{"formula": "HfTi2Ni4As4", "sg": "Pm", "xc": "HSE06 + SOC", "undoped Seebeck coefficient α at 300 K (scattering rate ∝ DOS) [uV/K]": 13, "undoped Seebeck coefficient α at 600 K (scattering rate ∝ DOS) [uV/K]": 24, "undoped Seebeck coefficient α at 900 K (scattering rate ∝ DOS) [uV/K]": 33}
{"formula": "Ge7Si9", "sg": "P1", "xc": "HSE06 + SOC", "undoped Seebeck coefficient α at 600 K (scattering rate ∝ DOS) [uV/K]": 346, "undoped Seebeck coefficient α at 900 K (scattering rate ∝ DOS) [uV/K]": 205}
{"formula": "Ba3Zn2As4", "sg": "C2/m", "xc": "r2SCAN + SOC", "remark": "The undoped crystal's own electrons and holes change the coefficient by 10 μV/K or more up to 10²⁰ per cm³ at 300 K, up to 10²⁰ at 600 K and up to 10²⁰ at 900 K, and the second set's often at heavier doping and lower temperature too. Those values, of which some even have their sign reversed, hang on the overlap, and on giving electrons and holes the same relaxation time. r2SCAN can close a real gap. HSE06 gives these bands no gap", "undoped Seebeck coefficient α at 300 K (scattering rate ∝ DOS) [uV/K]": -16, "undoped Seebeck coefficient α at 600 K (scattering rate ∝ DOS) [uV/K]": -29, "undoped Seebeck coefficient α at 900 K (scattering rate ∝ DOS) [uV/K]": -43}
{"formula": "GaAl4Sb5", "sg": "Imm2", "xc": "r2SCAN + SOC", "remark": "The undoped crystal's own electrons and holes change the coefficient by 10 μV/K or more up to 10¹⁸ per cm³ at 900 K, and the second set's often at heavier doping and lower temperature too. Those values hang on the gap, and on giving electrons and holes the same relaxation time. r2SCAN usually makes a gap too narrow. HSE06 gives these bands a gap of 1.38 eV", "undoped Seebeck coefficient α at 900 K (scattering rate ∝ DOS) [uV/K]": 151}